Co₂InSc₆ in Immm, No. 71 | DFT-r2SCAN | E_above_hull: 18 meV/atom | atomization energy per atom: 4.28 eV/atom | D(E_F): 0.75 per eV per atom | band-structure Sommerfeld coefficient γ_band: 15.84 mJ/(mol K²) | crystallographic density D_x: 4.56 g/cm^3
AuPdSb in I4mm, No. 107 | DFT-r2SCAN | E_above_hull: 133 meV/atom | atomization energy per atom: 3.51 eV/atom | D(E_F): 0.35 per eV per atom | band-structure Sommerfeld coefficient γ_band: 2.49 mJ/(mol K²) | crystallographic density D_x: 12.54 g/cm^3 | energy of formation including the spin-orbit interaction: -0.145 eV/atom
palladium(II) selenide (PdSe) in R3̄m, No. 166 | PBEsol+DMFT | linear specific heat coefficient γ: 2.568 mJ/(mol K²)
parkerite-type Bi₂Rh₃S₂ | DFT-r2SCAN | E_above_hull: 11 meV/atom | atomization energy per atom: 4.25 eV/atom | D(E_F): 0.30 per eV per atom | band-structure Sommerfeld coefficient γ_band: 4.90 mJ/(mol K²) | crystallographic density D_x: 9.34 g/cm^3 | energy of formation including the spin-orbit interaction: -0.376 eV/atom
Cu₃Ga in Imm2, No. 44 | DFT-r2SCAN | E_above_hull: 32 meV/atom | atomization energy per atom: 3.70 eV/atom | D(E_F): 0.26 per eV per atom | band-structure Sommerfeld coefficient γ_band: 2.44 mJ/(mol K²) | crystallographic density D_x: 8.86 g/cm^3
CaCuMg₆O₈ in P4/mmm, No. 123 | DFT-r2SCAN | E_above_hull: 97 meV/atom | atomization energy per atom: 5.07 eV/atom | D(E_F): 0.04 per eV per atom | band-structure Sommerfeld coefficient γ_band: 1.6 mJ/(mol K²) | crystallographic density D_x: 3.93 g/cm^3
BrCs₂Se₂ in C2/m, No. 12 | r2SCAN+rVV10 | E_above_hull: 111 meV/atom | atomization energy per atom: 2.92 eV/atom | D(E_F): 0.019 per eV per atom | band-structure Sommerfeld coefficient γ_band: 0.25 mJ/(mol K²) | crystallographic density D_x: 4.08 g/cm^3
Au₂Ga₄Zr₃ in C2/m, No. 12 | DFT-r2SCAN | E_above_hull: 46 meV/atom | atomization energy per atom: 4.54 eV/atom | D(E_F): 0.44 per eV per atom | band-structure Sommerfeld coefficient γ_band: 9.36 mJ/(mol K²) | crystallographic density D_x: 9.67 g/cm^3 | energy of formation including the spin-orbit interaction: -0.640 eV/atom
amorphous Ge30Sb18Te52 | r2SCAN+rVV10 (remark: a learned potential made the glass) | vibrational entropy (300 K): 5.71 k_B per atom | vibrational zero-point energy: 19.3 meV/atom
Sb2CuCS2 in P3m1 | PBEsol+DMFT | linear specific heat coefficient γ: 4.878 mJ/(mol K²)
Mo₂O₁₆P₄Sr in P2₁/c, No. 14 | r2SCAN+U | vibrational entropy at 50 K: 28 J/(mol K) | vibrational entropy at 100 K: 101 J/(mol K) | vibrational entropy at 200 K: 253 J/(mol K) | vibrational entropy at 298 K: 386 J/(mol K) | vibrational entropy at 600 K: 692 J/(mol K) | vibrational entropy at 1000 K: 957 J/(mol K)
Ge₂Mn₂Tb in I4/mmm, No. 139 | DFT-r2SCAN | E_above_hull: 0.0 meV/atom | D(E_F): 0.49 per eV per atom | band-structure Sommerfeld coefficient γ_band: 5.75 mJ/(mol K²) | crystallographic density D_x: 7.59 g/cm^3 | net magnetic moment excluding 4f moments: 0.00 μB per formula unit
AsIr₃La₆ in P2₁/m, No. 11 | DFT-r2SCAN | E_above_hull: 26 meV/atom | atomization energy per atom: 5.71 eV/atom | D(E_F): 0.56 per eV per atom | band-structure Sommerfeld coefficient γ_band: 13.3 mJ/(mol K²) | crystallographic density D_x: 8.35 g/cm^3 | energy of formation including the spin-orbit interaction: -0.900 eV/atom
La2NiSnO6 in P21/c | r2SCAN+U | vibrational entropy at 50 K: 16 J/(mol K) | vibrational entropy at 100 K: 59 J/(mol K) | vibrational entropy at 200 K: 149 J/(mol K) | vibrational entropy at 298 K: 224 J/(mol K) | vibrational entropy at 600 K: 380 J/(mol K) | vibrational entropy at 1000 K: 503 J/(mol K)
NbRu₄Sc₃ in I4/mmm, No. 139 | DFT-r2SCAN | E_above_hull: 0.0 meV/atom | atomization energy per atom: 6.08 eV/atom | D(E_F): 0.39 per eV per atom | band-structure Sommerfeld coefficient γ_band: 7.28 mJ/(mol K²) | crystallographic density D_x: 8.16 g/cm^3
RuNi2Pt2Pd in P4/mmm, +2% biaxial strain in the (001) plane, other dimensions held | PBEsol+DMFT | linear specific heat coefficient γ: 37.452 mJ/(mol K²)